Simulation summary

| Formula | Symmetry | Method | Result |
|---|---|---|---|
| tetragonal Rh2VGe (rhodium vanadium germanide) | I4/mmm, tetragonal | r2SCAN | unit cell volume (8 atoms) 109.1 Å³ |
| Mn6AlGaN2 | Fm-3m | r2SCAN | conventional cell volume 488.7 Å³; number of formula units Z 4 |
| tetragonal Al2GeTe | I-42d, tetragonal | r2SCANh | cell volume V (Z = 4) 425.6 Å³; volume per atom 26.60 Å³ |
| CsCaP | P4/nmm | PBEsol | unit cell volume (6 atoms) 201.5 Å³ |
| tetragonal Ta4HfC4P | I4/mmm, tetragonal | MACE-MPA-0 (machine-learned potential) | conventional cell volume (Z = 2) 243.2 Å³ |
| hexagonal ScNiGe (scandium nickel germanide) | P63mc, hexagonal | PBEsol | volume of the conventional unit cell 91.01 Å³; number of formula units Z 2; volume per atom 15.17 Å³ |
| TiP | Fm-3m | r2SCAN | unit cell volume 123.8 Å³; number of atoms in the cell 8 |
| tetragonal MnPt5As (manganese platinum arsenide) | P4/mmm, tetragonal | r2SCAN | unit cell volume 110.7 Å³; number of atoms in the cell 7 |